| formula | space group | functional | unit cell volume (hexagonal axes) [Å³] | number of formula units Z |
|---|---|---|---|---|
| rhombohedral CsK2PuF6 | #146 | r2SCAN+U | 668.1 | 3 |